With r²SCAN+rVV10, we obtain for KAgCu2Cl4 (I222) an electron effective mass m_e* along the a direction of 0.43 m_e, an electron effective mass along the b axis of 0.64 m_e and a m_e* along c of 0.68 m_e. With r²SCAN+rVV10, we obtain for RbBa2NpS5 (Immm, orthorhombic) an electron effective mass m_e* along the a direction of 1.1 m_e and a m_e* along c of 33 m_e. With r²SCAN, we obtain for Ag2PS3 (P21/c) an electron effective mass along a direction 11° from [100] of 1.1 m_e, an electron mass 11° off the ab-plane normal of 1.8 m_e and an electron effective mass along the b axis of 3.2 m_e. With r²SCAN, we obtain for Ca5Sn2P6 (Pbam, orthorhombic) a m_e* along c of 0.16 m_e, an electron effective mass along the b axis of 0.39 m_e and an electron effective mass m_e* along the a direction of 0.49 m_e. With r²SCAN, we obtain for CaAg2GaF8 (P2/m, monoclinic) an electron effective mass along the b axis of 4.8 m_e. With r²SCAN+rVV10, we obtain for Sr4Bi2O (P21/m) an effective electron mass at 5° to the c direction of 0.20 m_e and a m_e* perpendicular to that axis of 0.11 m_e. Calculations on RbKSnBr4 (I4mm, tetragonal) with r²SCAN+rVV10 yield an electron eff. mass (ab plane) of 0.18 m_e and a m_e* along c of 8.2 m_e. Calculations on Cs3Sn2(SO4)2Cl3 (C2/m) with r²SCAN yield an electron effective mass along the b axis of 0.78 m_e, an effective electron mass along c* of 1.9 m_e and an electron effective mass m_e* along the a direction of 9.4 m_e. With r²SCAN+U, we obtain for Ba3Fe2NpO9 (P-3m1, trigonal) an electron eff. mass (ab plane) of 26 m_e. Calculations on RbLi3(NO3)4 (R32, rhombohedral) with r²SCAN yield an electron eff. mass (ab plane) of 3.0 m_e and a m_e* along c of 4.8 m_e. With r²SCAN, we obtain for Li2Ti2NiPdGa2 (P-4m2, tetragonal) an electron eff. mass (ab plane) of 2.5 m_e and a m_e* along c of 1.1 m_e.